1. Tl2FeCrF6 in I4/mmm: r2SCAN+U distance to the next valence band of its spin 0.57 eV
2. C11H17Br2InN4OS in P-1: r2SCAN+rVV10 mean Bader charge (N) -1.05 e, mean Bader charge (H) 0.09 e, mean Bader charge (In) 1.65 e, mean Bader charge (C) 0.34 e, mean Bader charge (O) -1.20 e, mean Bader charge (S) -0.27 e
3. LaScNi2Sn2 in P-3m1, strained +1.5% in shear between [11-20] and [0001]: HISS calculated band gap 0.00 eV
4. TiTc2 in I4/mmm: r²SCAN bulk modulus 248 GPa
5. FeCoAl4 in P4/mmm: r²SCAN volume 12.7 Å³/atom
6. MgHf2Rh4Zn in R-3m: r²SCAN reflectance (450 nm) 45 %, reflectance (550 nm) 35 %, reflectance (633 nm) 59 %, reflectance (650 nm) 61 %
7. TaI2Br2 in Immm: r2SCAN+SOC r2SCAN gap with the coupling 1.15 eV
8. Rb2AgSbS4 in P21/c: r2SCAN+rVV10 shear modulus 11.3 GPa, Young's modulus 29.5 GPa, Poisson ratio 0.30, density 3.87 g/cm³, hydrostatic bulk modulus 24.8 GPa, universal anisotropy index 0.59
9. CaCu3Ga2Nb2O12 in Pn-3: r²SCAN energy above hull 50 meV/atom, cohesive energy 5.43 eV/atom, density 5.99 g/cm³
10. Bi3CoO6 in Cmc21: r2SCAN+U hole mass (along c) 1.9 m_e, hole mass (along a) 14 m_e, hole mass (along b) 45 m_e
11. BaCaAs2 in P-6m2, (10-10) surface, ending in Ba over 2 As, from the bulk band edges: r2SCAN+rVV10 surface ionization energy 1.83 eV
12. Bi3S3O2 in I4/mmm, 2 GPa: DFT-LDA calculated band gap 0.21 eV
13. Ru2Rh3Pt4 in C2/m: r²SCAN states at the Fermi level per eV per atom of its element (Ru 4d) 1.54, states at the Fermi level per eV per atom of its element (Rh 4d) 1.29, states at the Fermi level per eV per atom of its element (Pt 5d) 0.81
14. Ba8PdAu4 in R-3m: r²SCAN interband ε2 (0.5 eV) 42, interband ε2 (0.75 eV) 29, interband ε2 (1 eV) 25, interband ε2 (1.25 eV) 24, interband ε2 (1.5 eV) 15, interband ε2 (2 eV) 7.6
15. K2Co3ScF12 in C2/m: r2SCAN+U distance to the next valence band of its spin 0.18 eV
16. OsOCl2 in Immm: r2SCAN+rVV10 and HSE06 static dielectric constant 17.7
17. V4AuZnC2 in P-6m2: r²SCAN permittivity at 633 nm (ε1) 5.0, permittivity at 633 nm (ε2) 29
18. Y3C in Immm, (011) surface, ending in half a plane of Y over Y and C: r2SCAN+rVV10 work function 3.02 eV
19. Bi2ZnFeO6 in P4mm: r2SCAN+U states at the Fermi level 0.064 per eV per atom
20. CdZn4Si2O8(O2) in C2221: r²SCAN bulk modulus 106 GPa
21. CaYRh4 in F-43m: r²SCAN density 8.52 g/cm³, energy above competing phases -6 meV/atom, cohesive energy 5.29 eV/atom, states at Fermi level 0.66 per eV per atom
22. La2NiIrO6 in P-1: r2SCAN+U mean Bader basin volume (La) 17.5 Å³, mean Bader basin volume (Ni) 8.3 Å³, mean Bader basin volume (Ir) 11.8 Å³, mean Bader basin volume (O) 11.4 Å³
23. K2Cu3RuF12 in R-3m: r2SCAN+U magnetic moment 0.17 μB/atom
24. Ba2Mg5Ag3 in Ibam: r²SCAN states at the Fermi level 0.65 per eV per atom